First-principles data

r2SCAN+rVV10 run on C4H2CoN2O5S (P2_1) finished: hydrostatic pressure coefficient of the energy gap = -30.9 meV/GPa, calculated slope of E_g versus the natural logarithm of volume = 0.93 eV, calculated V(∂E_g^dir/∂V) = 0.82 eV, fractional change in magnetic moment per fractional change in volume = -0.03, bulk modulus = 30.2 GPa
r2SCAN + spin-orbit coupling run on Tl2Pd3PtS6 (thallium palladium platinum sulfide) (P-3m1) finished: spin-orbit-induced spin splitting in the valence band = 0.00 meV, VB spin-splitting coefficient α = 0.00 eV Å, spin-splitting energy ΔE (CB) = 0.00 meV, conduction band spin splitting parameter α_c = 0.00 eV Å
rSCAN run on Hf2TaWS8 (hafnium tantalum tungsten sulfide) (P3m1) finished: average DOS within approximately ±0.4 eV of the Fermi level = 0.300 states/eV per atom
PET-MAD-S 1.6 (machine-learned potential) run on ZrMoWO8 (zirconium molybdenum tungsten oxide) (Cc) finished: shear modulus (VRH average) = 43.11 GPa, Hill Young's modulus E_H = 112.2 GPa, maximum zone-centre vibrational frequency of the computational cell = 989.0 1/cm, excess enthalpy over a mechanical mixture of C2/c ZrMo2O8 and C2/c ZrW2O8 = 2.870 meV per atom, ν (Hill average) = 0.302, longitudinal sound speed in the polycrystalline material = 5.110 km/s
r2SCAN + spin-orbit coupling run on MnRhGe (P63/mmc) finished: magnetocrystalline anisotropy constant = 2.03 MJ/m³, magnetocrystalline anisotropy (MCA) = 0.55 meV per magnetic atom, anisotropy field B_a = 4.8 T, κ (magnetic hardness) = 1.52, BH_max limit = 221 kJ/m³, μ₀M_spin = 1.05 T
r2SCAN with HSE06 band edges run on crystalline Ni3Ir on amorphous HfO2 with 2 O/nm² between them (remark: a learned potential made the glass; doubtful) finished: Φ_Bp = 2.83 eV
r2SCAN+U run on alpha-NiMoO4 finished: shear modulus μ = 52 GPa, elastic modulus (E) = 138 GPa
r2SCAN+rVV10 run on C12H6O2S2 (P2_1/c) finished: Pugh ratio (K/G) = 2.18, longitudinal sound velocity = 3.58 km/s, shear sound velocity = 1.91 km/s, average sound speed v_avg = 2.14 km/s, Θ_D = 286 K, theoretical minimum κ_L = 0.84 W/m-K
HSE06+BSE run on B3 Cs1 S5 (P1), ε_[100] = +3%, uniaxial finished: binding energy of the first direct exciton = 1.148 eV, excitation energy of the lowest-lying bright excitonic state = 2.853 eV
r2SCAN run on Dy3Ni3Cu (Cmcm) finished: shear modulus μ = 22 GPa, elastic modulus (E) = 62 GPa
HSE06 run on Ba2NiCuAs2 (barium nickel copper arsenide) (P-6m2), same cell size and shape as Sr2NiCuAs2 finished: calculated band gap = 0.0 eV
r2SCAN+rVV10 with HSE06 band edges run on Pnma PtGe(001)/P-4m2 AlGaAs2(001) [zincblende (100)] Schottky contact (remark: this method failed a lab check: a barrier's change between two metals on one substrate) finished: Φ_Bn = 1.03 eV, Φ_Bp = 0.719 eV
HSE06 run on Mn2SnS4 (manganese tin sulfide) (Cmmm) finished: calculated E_g (direct) = 2.104 eV, maximum spin magnetic moment on a single atom = 4.545 Bohr magnetons
r2SCAN + spin-orbit coupling run on Ba3BiFe2O8 (barium bismuth iron oxide) (P-3m1) finished: orbital magnetic moment of bismuth with spins along c = 0.009 Bohr magnetons, m_L(Bi) with spins along the a direction = 0.009 Bohr magnetons
r2SCAN+rVV10 run on C15H10Br2N2O2 (P-1) finished: m_h* (4° from a) = 4.0 mₑ, effective mass of holes at 6° to the ac-plane normal = 16 mₑ
r2SCAN run on Sr-Pt-Ag-Ga compound SrPtAgGa2 (P4/nmm) finished: ε″ (interband, 3 eV) = 5.1, ε″ (interband, 5 eV) = 4.9
r2SCAN+rVV10 run on C14H8N2S2 (P2_1/c) finished: Pugh ratio (K/G) = 2.12, longitudinal sound velocity = 3.69 km/s, shear sound velocity = 1.99 km/s, average sound speed v_avg = 2.22 km/s, Θ_D = 300 K, theoretical minimum κ_L = 0.88 W/m-K
HSE06 run on 4H-SiC, (Sc_Si–F_C) defect complex finished: spin magnetic moment in the +2 charge state = 0 Bohr magnetons, spin magnetic moment in the +1 charge state = 1 Bohr magnetons, spin magnetic moment in the 0 charge state = 0 Bohr magnetons, spin magnetic moment in the -1 charge state = 1 Bohr magnetons
HSE06 + spin-orbit coupling run on Cs1 S4 Sb2 (P-1) finished: S_undoped(900 K) with DOS scattering = -785 uV/K
PBEsol run on Rb3AgI4 (rubidium silver iodide) (Cmmm), same cell size and shape as Rb3InI4 finished: softest optical mode frequency at q = 0 (negative if unstable) = -41.70 1/cm, relative permittivity ε_r (electronic contribution, averaged over directions) = 3.251, n_avg (long-wavelength limit, mean over directions) = 1.803
PBEsol run on VTaNbC3 (vanadium tantalum niobium carbide) (P4mm) finished: softest optical mode frequency at q = 0 (negative if unstable) = 92.03 1/cm
r2SCAN+rVV10 with HSE06 band edges run on Ibam SiS2(010)/I4/mcm Ba3TiS5(001) heterointerface finished: valence band offset E_v(SiS2) − E_v(Ba3TiS5) = -2.42 eV, conduction band offset E_c(SiS2) − E_c(Ba3TiS5) = -0.75 eV
EV93 run on OsF6 (osmium fluoride) (P-31m) finished: average DOS within approximately ±0.2 eV of the Fermi level = 0.887 states/eV per atom, near-E_F spin polarization = 100 %, maximum spin magnetic moment on a single atom = 1.501 Bohr magnetons
r2SCAN+DMFT at 600 K with a fixed double counting, paramagnetic run on HfTiZnN (hafnium titanium zinc nitride) (Cmcm) finished: PM-state E_gap (DMFT) = 0.0 eV, DFT+DMFT mass enhancement factor = 1.09, DMFT-calculated electronic heat capacity coefficient per f.u. = 4.5 mJ/(mol K²), max. local √⟨m_z²⟩ (DMFT) = 1.52 Bohr magnetons, DMFT long-time local moment along one axis in the paramagnetic state, maximum over sites = 0.08 Bohr magnetons
PBEsol0 run on Ba1 O8 Sb2 Zr1 (P-3m1), same cell size and shape as BaZrP2O8 finished: softest optical mode frequency at q = 0 (negative if unstable) = -210.7 1/cm
r2SCAN run on spinel CuZr2S4, (110) face, outermost layer half a plane of ZrS2, subsurface CuZrS2 finished: direction-averaged surface stress (tensile positive) = -0.8 N/m
rMS-RPBEl run on La-Pt-Zn compound LaPtZn2 (R3m) finished: average DOS within approximately ±0.2 eV of the Fermi level = 0.599 states/eV per atom, mean carrier speed at the Fermi energy = 4.571 10⁵ m/s
r2SCAN run on Ti-Ni-Ag compound Ti2Ni2Ag (P4/mbm) finished: electric field gradient (EFG) V_zz at titanium nuclei = -2.83 ×10²¹ V/m², Ti-site field-gradient asymmetry parameter = 0.76, unsigned quadrupole coupling constant (QCC) of Ti = 16.9 MHz, highest-frequency Ti NQR line = 3.40 MHz, electric field gradient (EFG) V_zz at nickel nuclei = 4.15 ×10²¹ V/m², Ni-site field-gradient asymmetry parameter = 0.21
r2SCAN+rVV10 run on Li2MgSe2 (lithium magnesium selenide) (R3m) finished: crystallographic density D_x = 3.32 g/cm3, energy above the convex hull of competing phases = 47 meV per atom, atomization energy per atom = 3.49 eV/atom
r2SCAN with HSE06 band edges run on B3 Ca4 La1 O10 (Cm), Ca_La (remark: further charges may be stable) finished: no. of unpaired electrons for defect charge 0 = 1, no. of unpaired electrons for defect charge -1 = 0.00
r2SCAN+rVV10 run on BaTi4Se8 (barium titanium selenide) (R-3m) finished: Fermi-level density of states = 0.55 per eV per atom
r2SCAN, against HSE06's band edges run on Li8TaNb7O24 (lithium tantalum niobium oxide) (R3), Y_Ta finished: donor energy level below the bottom of the conduction band = 3.73 eV, energy of the defect's acceptor level (E_VBM = 0) = 1.31 eV, distance of the deepest charge transition level from the closer band edge = 1.31 eV, peak emission energy E_em of the defect = 0.57 eV, classical carrier capture barrier ΔE_b = 0.03 eV